Simulation summary

Calculations on CrRh4Pt (Pmmm) with r²SCAN yield a bulk modulus K of 248 GPa.
With HSE06 with spin–orbit coupling, we obtain for holes in InP5 (Pmc21) a maximum power factor per unit relaxation time (PF/τ) at 300 K of 13 ×10¹⁰ W/(m K² s), a maximum power factor per unit relaxation time (PF/τ) at 600 K of 28 ×10¹⁰ W/(m K² s) and a maximum power factor per unit relaxation time (PF/τ) at 900 K of 41 ×10¹⁰ W/(m K² s).
With r2SCAN with spin–orbit coupling, we obtain for conduction-band electrons in Ca2Ag3TaO6 (C2/m) a thermoelectric power (TEP) at 900 K with doping of 1e+18 per cubic centimetre of -593 μV/K, a thermoelectric power (TEP) at 900 K with doping of 1e+19 per cubic centimetre of -396 μV/K, a thermoelectric power (TEP) at 900 K with doping of 1e+20 per cubic centimetre of -208 μV/K and a thermoelectric power (TEP) at 900 K with doping of 1e+21 per cubic centimetre of -84 μV/K.
Calculations on NiRh2Pt (I-4m2) with r²SCAN yield a C11 of 363 GPa, a C12 of 217 GPa, a C13 of 184 GPa, a C33 of 369 GPa, a C44 of 147 GPa and a C66 of 163 GPa.
Calculations on Ac2TcO6 (P2_1/c) with r²SCAN yield a net magnetization of 0.082 T.
With r²SCAN, we obtain for La2Ni2Pd5In (P4/mbm) a R at λ = 450 nm of 52 %, a R at λ = 550 nm of 53 %, a R at λ = 633 nm of 57 % and a R at λ = 650 nm of 57 %.
Calculations on PrSiP3 (Pna2_1) with r2SCAN shifted to the HSE06 gap (remark: 4f levels left out) yield a calculated offset of the absorption onset above the band gap of 0.21 eV, a photon energy at which the direct absorption coefficient reaches 10 μm⁻¹ of 2.14 eV, a coefficient of direct absorption for 589 nm light of 9.2 per μm and a theoretical maximum power conversion efficiency of a 0.5 μm thick solar cell from direct absorption of 22.7 %.
With r2SCAN+U, we obtain for AlWO4 (C2/m) a shear modulus of elasticity of 153 GPa and a Young's modulus of 385 GPa.
Calculations on hole carriers in Cs3VO(CO3)(O2)2 (Cm) with r2SCAN with spin–orbit coupling (remark: The holes are so heavy that they may hop rather than move in bands, which the calculation assumes) yield a thermoelectric power (TEP) at 900 K with doping of 1e+18 per cubic centimetre of 791 μV/K, a thermoelectric power (TEP) at 900 K with doping of 1e+19 per cubic centimetre of 592 μV/K, a thermoelectric power (TEP) at 900 K with doping of 1e+20 per cubic centimetre of 393 μV/K and a thermoelectric power (TEP) at 900 K with doping of 1e+21 per cubic centimetre of 187 μV/K.
With r²SCAN, we obtain for BaSm2ZnO5 (Pnma) a bulk modulus K of 132 GPa.
Calculations on La3Pd4 (Cmcm) with r²SCAN yield an unscreened plasma energy of the conduction electrons of 2.81 eV, a minimum Drude plasma frequency over polarization directions of 2.46 eV, an energy of the lowest-lying plasmon of 10.35 eV, a −ε′/ε″ (633 nm) of 0.12, a solar absorptance of an opaque sample of 46 % and a fraction of daylight transmitted by a 10-nm-thick film of 36 %.
Calculations on Sn(100) on C(111) (diamond structure) with r2SCAN+rVV10 (remark: this method failed its lab check) yield an interfacial cleavage energy of 0.55 J/m², a work of adhesion W_ad (at most 2γ_metal) of 0.55 J/m² and a wetting angle of 94 deg. As measured, Sn on C (graphite) has a work of adhesion of 0.07 J/m² (1273 K, liquid metal, contact angle).
With HSE, we obtain for BaLa2ZnO5 (I4/mcm) (temperature: 300) a BTE-calculated κ_latt in the direction of easiest heat flow at 300 K (DFT-HSE06) of 2.28 W/(m K), a direction-averaged LTC in the isotopically pure limit at 300 K (phonon BTE at the HSE06 level) of 2.11 W/(m K), a four-phonon scattering fraction for heat-carrying phonons at 300 K (BTE, HSE06) of 13.2 %, a phonon mean free path at 50% cumulative lattice thermal conductivity at 300 K (BTE, HSE06) of 11.2 nm, a κ_L along a at 300 K (HSE06, BTE) of 2.02 W/(m K) and a κ_lat along the b axis at 300 K from the phonon Boltzmann equation in HSE06 of 2.02 W/(m K).
With r²SCAN, we obtain for CaAuCd (Pnma) an imaginary dielectric function ε_2 (interband only) at 3 eV of 5.6 and an imaginary dielectric function ε_2 (interband only) at 5 eV of 4.5.
With r²SCAN, we obtain for Zr2TiSb (P4/mmm) a mass density of 7.115 g/cm^3, an average nearest-neighbor distance of 2.989 Å, an a of 4.227 Å, a unit-cell parameter c of 4.598 Å and an average Sb-site bond length (12 nearest neighbors) of 3.078 Å.
With r²SCAN, we obtain for Ag7Zn2Al2 (Imm2) a volume per atom of 16.5 A^3/atom.
With AM05, we obtain for gamma-WO3 a calculated VBM–CBM gap of 1.21 eV. Measurements on it find a band gap of 2.6 eV (n-type).
Calculations on SnO2 (Pbca) (biaxially strained by +1.5% in the (001) plane, cell otherwise fixed) with r²SCAN yield a calculated VBM–CBM gap of 1.22 eV. When unstrained SnO2 (rutile, P42/mnm) is measured, the band gap is 3.7 eV (0 K).
With r2SCAN shifted to the HSE06 gap, we obtain for SrCuCrSe3 (P2_1/m) a zero-frequency electronic refractive index of 2.91, a high-frequency dielectric constant ε_∞ of 8.45, a n(589 nm) of 3.46, a long-wavelength refractive-index anisotropy of 0.266, a Δn at 589 nm of 0.412 and a photon energy at which the direct absorption coefficient reaches 1 μm⁻¹ of 1.17 eV.
With r²SCAN, we obtain for Rh3PtGa2 (Pmc2_1) an ε′(633 nm) of -8.4 and an Im(ε) at 633 nm of 28.
With r²SCAN, we obtain for Sc6AlP2Se3 (C2/m) a V_zz at the Al nucleus of 2.35 ×10²¹ V/m², an Al quadrupolar asymmetry parameter η_Q of 0.32, an Al quadrupolar coupling constant C_Q (absolute value) of 8.33 MHz, a highest Al NQR frequency of 2.45 MHz, a V_zz at the P nucleus of 0.27 ×10²¹ V/m² and a P quadrupolar asymmetry parameter η_Q of 0.84.
Calculations on C8H8N2O2S4Zn (P-1) with r2SCAN+rVV10 yield a B/G of 2.37, a speed of longitudinal sound waves of 3.19 km s⁻¹, a shear sound velocity of 1.66 km s⁻¹, an average speed of sound of 1.85 km s⁻¹, a Debye characteristic temperature of 241 K and a glass limit of κ_lat of 0.69 W/(m K).
Calculations on a pair made of yttrium at the hafnium position and silicon at the hafnium position in monoclinic HfO2 (P2_1/c) with PBE0 (remark: some electrons of Si_Hf–Y_Hf(-3) may be the host's own; some electrons of Si_Hf(-2) may be the host's own) yield a complex binding energy (positive means attraction) for (Si_Hf–Y_Hf)^-3 formed from Si_Hf^-2 + Y_Hf^-1 of -0.15 eV.
Calculations on CrVO4-type AlPO4 with HSE yield a calculated minimum vertical gap between the valence and conduction bands of 7.36 eV and a calculated energy gap including spin-orbit interaction of 7.26 eV. Experiment gives AlPO4 (phase not stated) an optical gap of 8.1 eV.
Calculations on Li13Cr3Mn2Si10HF10 (P4mm) with r²SCAN (remark: the magnetic order is undecided) yield a maximum atomic magnetic moment μ_max of 1.06 μB, a net magnetization of 0.05 T, a modulus of the electron spin polarization P(E_F) of 30 % and a ferromagnetic stabilization energy relative to the lowest competing magnetic order of 0.0 meV per magnetic atom.
Calculations on Na4SeO5 (I4) with HSE06+BSE yield a binding energy of the first direct exciton of 2.324 eV and a lowest bright exciton energy of 2.575 eV.
Calculations on rocksalt TmBi with r2SCAN with spin–orbit coupling (remark: The undoped crystal's own electrons and holes change the coefficient by 10 μV/K or more up to 10²¹ per cm³ at 300 K, up to 10²¹ at 600 K and up to 10²¹ at 900 K, and the second set's often at heavier doping and lower temperature too. Those values, of which some even have their sign reversed, hang on the overlap, and on giving electrons and holes the same relaxation time. r2SCAN can close a real gap. In the DFT code and without spin-orbit coupling, HSE06 gives these bands no gap) yield a n_i(300 K) of 6.4e+20 cm⁻³, a n_i(600 K) of 6.6e+20 cm⁻³ and a n_i(900 K) of 6.9e+20 cm⁻³.
With r²SCAN, we obtain for Ir7Pt (Fmm2) (-1.5% uniaxial strain along [001]) a volume per atom of 14.4 A^3/atom.
With r2SCAN+rVV10, we obtain for Ba2AgP (R-3m) an average partial charge on barium by Bader partitioning of 1.31 e, an average partial charge on silver by Bader partitioning of -0.78 e and an average partial charge on phosphorus by Bader partitioning of -1.83 e.
Calculations on Co2B on GaN (0001) with r2SCAN with HSE06 band edges (remark: this method failed its lab check) yield a Φ_Bn of 1.09 eV and a Φ_Bp of 2.06 eV.
With r²SCAN, we obtain for Hf2Co (C2/m) a density of states at the Fermi level with spin-orbit coupling of 0.74 per eV per atom and a cohesive energy with SOC of 5.76 eV atom⁻¹.
Calculations on Zr5Ge3O (P6_3/mcm) with r²SCAN yield an a of 8.002 Å and a unit-cell parameter c of 5.622 Å.